Computed values

## AgZnAsO4 (space group I-4, #82), Li incorporated on the Zn sublattice (Li_Zn)
r2SCAN with HSE06 band edges results
remark: further charges may be stable
zero-phonon line for electron capture in charge state 0: 1.47 eV
Franck–Condon shift for electron capture at charge 0: 0.79 eV
mean phonon energy Eph for capture of an electron by the 0 charge state: 54 meV
classical ΔEb for nonradiative electron capture at charge 0: 0.15 eV
luminescence peak if a centre of charge 0 captures an electron radiatively: 0.69 eV
photoluminescence linewidth at room temperature for recombination of a conduction-band electron with the defect in charge state 0: 0.55 eV

## X1-lutetium orthosilicate, interstitial Si (Si_i)
r2SCAN with HSE06 band edges results
zero-phonon line (ZPL) for hole capture at q = +1: 4.19 eV
relaxation energy for hole capture in charge state +1: 1.05 eV
avg. phonon energy (h⁺ capture at q = +1): 83 meV
classical activation energy for non-radiative capture of a hole by the defect with charge +1: 2.33 eV
photoluminescence peak energy for radiative recombination of a valence-band hole with the defect in charge state +1: 3.13 eV
300 K emission peak width (FWHM) for capture of a VBM hole by the +1 charge state: 0.73 eV

## BiIn3S4 (space group Cc, #9), Bi on the In site (Bi_In), Wyckoff position 4a (0.03, 0.39, 0.78)
r2SCAN+rVV10 with HSE06 band edges results
remark: further charges may be stable; From another starting structure this defect rearranged the whole cell, so a lower form exists, its energies are upper limits, and its levels may be wrong
zero-phonon line (ZPL) for hole capture at q = 0: 0.73 eV
relaxation energy for hole capture in charge state 0: 0.34 eV
avg. phonon energy (h⁺ capture at q = 0): 16 meV
lower limit of the Huang-Rhys parameter for hole capture at q = 0: 20.7
classical activation energy for non-radiative capture of a hole by the defect with charge 0: 0.11 eV
photoluminescence peak energy for radiative recombination of a valence-band hole with the defect in charge state 0: 0.39 eV

## Al2SiTe (space group I-42d, #122), interstitial Si (Si_i)
r2SCAN+rVV10 with HSE06 band edges results
zero-phonon line for electron capture in charge state +2: 0.96 eV
Franck–Condon shift for electron capture at charge +2: 0.31 eV
mean phonon energy Eph for capture of an electron by the +2 charge state: 23 meV
lower bound on the Huang–Rhys factor S for electron capture in charge state +2: 13.7
classical ΔEb for nonradiative electron capture at charge +2: 0.34 eV
luminescence peak if a centre of charge +2 captures an electron radiatively: 0.65 eV